Calculated properties

r²SCAN run on ZnNi7As2 [No. 139] finished: unit cell volume = 245.8 Å³, number of formula units Z = 2
r²SCAN run on Ir8Ge [No. 139] finished: unit cell volume = 258.7 Å³, number of atoms in the cell = 18, volume per atom = 14.37 Å³
PBE run on Ti4AlN5 [C2/m] finished: unit cell volume (Z = 2) = 187.8 Å³, volume per atom = 9.391 Å³
r2SCAN+rVV10 run on Bi8Cd4Sr9Te [No. 55] finished: unit cell volume (Z = 2) = 1515 Å³
PBEsol run on LaFeGe3 [I4mm] finished: unit cell volume (Z = 2) = 182.8 Å³
r²SCAN run on Sc3Te [No. 123] finished: unit cell volume (4 atoms) = 93.56 Å³
rev-vdW-DF2 run on β-W-type InNb3 finished: unit cell volume = 149.3 Å³, number of formula units Z = 2, volume per atom = 18.66 Å³
r²SCAN run on LiAlO2 [C2/m] finished: unit cell volume = 186.7 Å³, number of formula units Z = 6, volume per atom = 7.780 Å³
r²SCAN run on Ba2NaO [No. 67] finished: unit cell volume = 726.6 Å³, number of atoms in the cell = 16
r2SCANh run on Zn16Si8O31Te [No. 1] finished: unit cell volume = 652.4 Å³, number of formula units Z = 1
RPBE run on body-centered cubic gold finished: unit cell volume (2 atoms) = 37.07 Å³, volume per atom = 18.53 Å³
r²SCAN run on Ba2Au3GaAl4 [P-4m2] finished: unit cell volume = 226.6 Å³, number of atoms in the cell = 10
r2SCAN+U run on Cu2FeO5B ludwigite finished: unit cell volume = 352.8 Å³, number of formula units Z = 4
EAM (force field) run on B19′ PdTi (remark: doubtful) finished: unit cell volume = 66.58 Å³, number of atoms in the cell = 4
PBEsol run on RhCsTe2 [No. 166] finished: unit cell volume (hexagonal axes, 12 atoms) = 357.3 Å³, volume per atom = 29.78 Å³
r²SCAN run on SnP2O7 (tin(IV) pyrophosphate) [No. 205] finished: unit cell volume (Z = 4) = 566.4 Å³, volume per atom = 14.16 Å³